Calculated properties

r2SCAN+rVV10 predicts that Bi2Au5Sb2 (space group C2/m, monoclinic) has an interband ε2 (0.5 eV) of 101, an interband ε2 (0.75 eV) of 64, an interband ε2 (1 eV) of 54, an interband ε2 (1.25 eV) of 54, an interband ε2 (1.5 eV) of 37 and an interband ε2 (2 eV) of 22.

r2SCAN predicts that Pt12PdHf3 (space group P4/mmm, tetragonal) has an interband ε2 (3 eV) of 20 and an interband ε2 (5 eV) of 10.

r2SCAN gives SnMg4Sb (space group P4/mmm, tetragonal) an interband ε2 (3 eV) of 27 and an interband ε2 (5 eV) of 5.2.

r2SCAN predicts that Ni5InSi (space group P4/mmm) has an interband ε2 (0.5 eV) of 70, an interband ε2 (0.75 eV) of 61, an interband ε2 (1 eV) of 41, an interband ε2 (1.25 eV) of 47, an interband ε2 (1.5 eV) of 33 and an interband ε2 (2 eV) of 16.

r2SCAN predicts that Co2Ge (space group P4/nmm, tetragonal) has an interband ε2 (0.5 eV) of 62, an interband ε2 (0.75 eV) of 68, an interband ε2 (1 eV) of 43, an interband ε2 (1.25 eV) of 31, an interband ε2 (1.5 eV) of 25 and an interband ε2 (2 eV) of 20.

r2SCAN gives AlFe2B2 (space group Cmmm, orthorhombic) an interband ε2 (0.5 eV) of 13, an interband ε2 (0.75 eV) of 11, an interband ε2 (1 eV) of 9.8, an interband ε2 (1.25 eV) of 12, an interband ε2 (1.5 eV) of 19 and an interband ε2 (2 eV) of 15.

r2SCAN predicts that SnAuCa2 (space group Fm-3m, cubic) has an interband ε2 (0.5 eV) of 67, an interband ε2 (0.75 eV) of 22, an interband ε2 (1 eV) of 8.4, an interband ε2 (1.25 eV) of 16, an interband ε2 (1.5 eV) of 19 and an interband ε2 (2 eV) of 13.

r2SCAN predicts that Sc4Ga2O (space group P21/m) has an interband ε2 (3 eV) of 9.6 and an interband ε2 (5 eV) of 5.9.